Computed values

According to MACE-MPA-0 (machine-learned potential), Pd2PtNi9 intermetallic (P4/mmm) has a cell volume V (Z = 1) of 145.9 Å³. According to PBEsol, 4H-SiC has a cell volume V of 82.63 Å³ and a number of formula units Z of 4. According to r2SCAN, the barium telluride BaTe (F-43m) has a cell volume V of 479.4 Å³ and a number of atoms in the cell of 8. At the PBEsol level, LuZnNO (P4/mmm) shows a cell volume V of 47.05 Å³ and a number of atoms in the cell of 4. At the Stillinger-Weber (force field) level, Hg3ZnSTe3 (R3m) shows a cell volume V (hexagonal axes, 24 atoms) of 718.0 Å³. At the r2SCAN level, Be4TeO7 (F-43m) shows a cell volume V of 435.8 Å³ and a number of formula units Z of 4. At the r2SCAN level, monoclinic Y2O3 (C2/m) shows a cell volume V (Z = 6) of 412.5 Å³ and a volume per atom of 13.75 Å³. According to MACE-MPA-0 (machine-learned potential), CuIn2GeO6 (P-6m2) has a cell volume V of 121.1 Å³, a number of formula units Z of 1 and a volume per atom of 12.11 Å³. According to PET-OMat-S (machine-learned potential), the iron cobalt nickel boride Fe2CoNiB2 (Fmm2) has a cell volume V of 212.1 Å³ and a number of formula units Z of 4. According to MACE-MPA-0 (machine-learned potential), the tantalum vanadium nitride TaVN2 (P-6) has a cell volume V of 125.7 Å³ and a number of atoms in the cell of 12. According to r2SCAN+D3(BJ), LiC2N3 (Cmcm) has a cell volume V of 262.7 Å³ and a number of atoms in the cell of 24. At the HSE06 level, chalcopyrite BeSiN2 (I-42d) shows a cell volume V (16 atoms) of 132.3 Å³ and a volume per atom of 8.270 Å³.